{"formula": "Sr2CaBN3", "sg": "P4/mmm", "case": "point defect Si_B", "xc": "r2SCAN with HSE06 band edges", "remark": "further charges may be stable", "transition level above valence band (0/-1) [eV]": 0.48, "transition level below conduction band (0/-1) [eV]": 1.22, "transition level above valence band (-1/-2) [eV]": 1.61, "transition level below conduction band (-1/-2) [eV]": 0.09}
{"formula": "BaTiSeS2", "sg": "C2221", "xc": "r²SCAN", "interband onset [eV]": 0.50, "sunlight absorbed by an opaque piece [%]": 69, "daylight through a 10 nm film [%]": 48, "width of hyperbolic range [eV]": 0.00, "mean interband ε2 from 800 to 2500 nm": 5.0}
{"formula": "Rh6BSb2", "sg": "C2/m", "xc": "r²SCAN", "unscreened plasma energy of free electrons [eV]": 2.46, "least unscreened plasma energy over polarisations [eV]": 2.35, "lowest plasmon [eV]": 21.91, "plasmonic quality −ε1/ε2 at 633 nm": 0.16, "sunlight absorbed by an opaque piece [%]": 39, "daylight through a 10 nm film [%]": 14}
{"formula": "RuBi4", "sg": "P4/nbm", "xc": "r2SCAN+rVV10", "electrons per atom (filled shells, Ru 4d)": 7.6, "band centre from the Fermi level (filled shells, Ru 4d) [eV]": -2.00, "electrons per atom (filled shells, Bi 6s)": 1.9, "band centre from the Fermi level (filled shells, Bi 6s) [eV]": -10.98, "electrons per atom (filled shells, Bi 6p)": 3.0, "band centre from the Fermi level (filled shells, Bi 6p) [eV]": -3.12}
{"formula": "BaAuO2", "sg": "C2/m", "xc": "r²SCAN", "mean electron mass [electron masses]": 1.70}
{"formula": "CePaS4", "sg": "I41/amd", "xc": "HSE", "calculated band gap [eV]": 1.8}
{"formula": "La3NiGa10", "sg": "Pmmm", "xc": "r²SCAN", "reflectance (450 nm) [%]": 52, "reflectance (550 nm) [%]": 54, "reflectance (633 nm) [%]": 56, "reflectance (650 nm) [%]": 56}
{"formula": "ZrO2", "sg": "P21/c", "case": "Hf migration by the interstitial mechanism, monoclinic, charge +2", "xc": "HSE", "migration barrier (along [1 0 0]) [eV]": 2.46}
{"formula": "Mg7Sn", "sg": "Fm-3m", "case": "biaxially strained by +3% in the (001) plane, cell otherwise fixed", "xc": "HSEsol", "calculated band gap [eV]": 0.0}
{"formula": "YB6 (yttrium hexaboride)", "sg": "Pm-3m", "xc": "r²SCAN", "mean phonon frequency (Y) [cm-1]": 59, "mean phonon frequency (B) [cm-1]": 699}
{"formula": "K2Li2NpSe4", "sg": "C2/m", "xc": "r2SCAN+rVV10", "hole mass (along b) [m_e]": 1.0, "hole mass (at 17° from [10−1]) [m_e]": 2.5, "hole mass (at 21° from [101]) [m_e]": 5.5}
{"formula": "Y6SbAs2S3", "sg": "C2/m", "xc": "r²SCAN", "elastic constant (C44) [GPa]": 83.3, "elastic constant (C55) [GPa]": 45.5, "elastic constant (C66) [GPa]": 43.3, "elastic constant (C15) [GPa]": 18.0, "elastic constant (C25) [GPa]": -9.9, "elastic constant (C35) [GPa]": -7.9}